| Compound | Symmetry | System | Functional | Remark | Result |
|---|---|---|---|---|---|
| Rb2AgBiF6 | P21/c | - | r²SCAN shifted to the HSE06 gap with spin–orbit coupling | - | threshold energy for direct absorption of 1 per micrometer 4.38 eV; calculated absorption edge offset above Eg 0.41 eV; threshold energy for direct absorption of 10 per micrometer 4.48 eV; α at 589 nm (direct transitions only) 0.00 per μm; ideal solar cell efficiency η (thickness L = 0.5 μm, direct absorption) 0.0 % |
| Y6SnP3S2 | C2/m | - | DFT-r2SCAN | - | closest Y–P contact distance 2.76 Å; closest Y–S contact distance 2.83 Å; closest Y–Sn contact distance 2.97 Å |
| RhPd3Cu2 | P4/mmm | - | DFT-r2SCAN | - | real permittivity ε′ at 633 nm -14; ε2 at 633 nm 20 |
| BaAl2Ge2(101) slab | I4/mmm | terminated by a half-occupied layer of Ba, with Al beneath | DFT-r2SCAN | - | surface relaxation Δz of the outer Ba atoms (relative to the slab center, outward positive) -0.36 Å |
| Zr4Ti2WBi | Amm2 | - | SOGGA11 | - | DOS near EF (about ±0.2 eV) 0.879 states/eV per atom |
| Hf3Pd12Al | P4/mmm | - | DFT-r2SCAN | metallic, and in good metals electrons carry most of the heat | bulk/shear modulus ratio 2.16; compressional wave velocity 5.00 km s⁻¹; transverse sound velocity 2.68 km s⁻¹; vm 2.99 km s⁻¹; Debye temperature (ΘD) 357 K; κ_min 0.93 W/(m K) |
| Na14Mg2Te9 | P-3 | N on Te's site, site 6g at 0.05 0.69 0.66 | r²SCAN+rVV10 with HSE06 band edges | - | luminescence band width at room temperature for capture of a hole by the defect with charge -1 0.45 eV |
| Sc3Sb2S | P-3m1 | - | the Boltzmann equation for a metal (r²SCAN, scaled by Ziman's formula, with PBEsol's spin-orbit correction) | - | phonon-limited resistivity at 77 K from the Ziman formula (r2SCAN, including any spin-orbit correction) 5.53 μΩ cm |
| ScCoAl | Amm2 | - | DFT-r2SCAN | - | mean Bader charge on scandium atoms 1.45 e; mean Bader charge on cobalt atoms -1.47 e; mean Bader charge on aluminum atoms 0.02 e |
| Sc3Zn5(101) slab | I4/mmm | terminated by a half-occupied layer of Sc, with Zn and Sc beneath | DFT-r2SCAN | - | E_vac − EF 3.31 eV |
| Mg3BN3 | P4/mmm | - | PET-OMAD-S (machine-learned potential) | - | C44 37.94 GPa; Poisson's ratio (Voigt–Reuss–Hill average) 0.284; polycrystalline longitudinal sound velocity 8.520 km s⁻¹; aggregate shear-wave velocity VS 4.682 km s⁻¹; θD^el 705.2 K |
| La4Ni2HfTiO12 | P-1 | - | r²SCAN+U | - | bulk modulus 163 GPa |
| Sr3ScP3 | P2_1/c | - | r²SCAN+rVV10 | - | electron occupation of the 3d subshell per scandium atom 1.8; electron occupation of the 3p subshell per phosphorus atom 4.7; occupied P 3p band center relative to the valence band maximum -0.91 eV |
| Hg3BeS4 | I-42m | - | DFT-r2SCAN | - | Raman shift of the strongest line 57 1/cm; integrated intensity of the strongest Raman line as a percentage of the total 32; absolute Raman scattering efficiency of the strongest line 4200 ×10⁻⁹ per cm per sr; Raman scattering efficiency dS/dΩ summed over all modes 13000 ×10⁻⁹ per cm per sr; average high-frequency dielectric constant ε∞ 7.93 |
| keatite (SiO2) | - | (001) slab, terminated by a half-occupied layer of O, with a half-occupied layer of O, O, 3 Si, O, 2 O, 2 O, O, 3 Si, O, 2 O, 2 O, O, 3 Si, O and 2 O beneath | DFT-r2SCAN | - | occupied surface-state energy referenced to the valence band top 2.50 eV; depth of empty surface states below the conduction band minimum 1.14 eV; average surface stress (fxx + fyy)/2 (positive in tension) 2.0 N/m |
| Bi2GeSe4 | R3m | - | HSE06 with spin–orbit coupling | - | undoped Seebeck coefficient at room temperature in the density-of-states scattering model 67 uV/K; undoped Seebeck coefficient at 600 K in the density-of-states scattering model -17 uV/K; undoped Seebeck coefficient at 900 K in the density-of-states scattering model -49 uV/K |